## Zr<sub>2</sub>Ni<sub>9</sub>Ga [P4/mmm, No. 123]
r²SCAN results
shear modulus μ: 86.2 GPa
E-modulus: 225 GPa
Poisson's ratio (μ): 0.30
mass per unit volume: 8.84 g/cc
bulk modulus −V(∂P/∂V): 192 GPa
A<sub>U</sub>: 0.53

## BaSr<sub>2</sub>PbSb<sub>2</sub>O [I4mm, No. 107]
r2SCAN0+SOC results
remark: doubtful: the cell and its end members may not have kept one structure
energy relative to the composition-weighted average of BaSr<sub>3</sub>Sb<sub>2</sub>O and BaPb<sub>3</sub>Sb<sub>2</sub>O in their I4mm forms: -39.78 meV/atom

## Ag<sub>2</sub>CdGeTe<sub>4</sub> [I-4, No. 82]
HSE06 + spin-orbit coupling results
intrinsic Seebeck coefficient along the a axis at 600 K: -308 μV/K
intrinsic Seebeck coefficient along the a axis at 900 K: -166 μV/K
intrinsic Seebeck coefficient along the c axis at 600 K: -255 μV/K
intrinsic Seebeck coefficient along the c axis at 900 K: -66 μV/K

## AsPO<sub>4</sub> [Pnma, No. 62], at 300 K
r2SCAN+rVV10 results
lattice component of thermal conductivity (κ<sub>l</sub>): 4.0 W/(m K)
k<sub>L</sub> (no isotope scattering): 4.0 W/(m K)
κ<sub>L</sub> at 100 nm grain size: 3.2 W/(m K)
lattice heat diffusivity: 1.8 mm²/s
volumetric specific heat at constant volume: 2.19 MJ/(m³ K)
anharmonic phonon linewidth as a percentage of phonon frequency (weighted by heat capacity): 2.0